Computed values

When a self-trapped electron polaron in Al2GaSb3 (Cc, monoclinic) is calculated with r2SCAN+rVV10 (remark: no self-trapped carrier was found), the trapping energy E_trap is 0.00 eV.

When a self-trapped hole (STH) in ordered AgInTe0.5Se1.5 (C2, monoclinic) is calculated with r2SCAN+rVV10 (remark: no self-trapped carrier was found), the trapping energy E_trap is 0.00 eV.

We ran r2SCAN on a self-trapped hole in chalcopyrite ZnGeAs2 (I-42d) (remark: no self-trapped carrier was found) and found that its trapping energy E_trap is 0.00 eV.

When a self-trapped hole (STH) in ordered Mg0.75Zn0.25O (Pm-3m, cubic) is calculated with r2SCAN, the trapping energy E_trap is 0.10 eV, the trap level above the valence band edge is 1.09 eV and the distortion energy E_dist is 0.99 eV.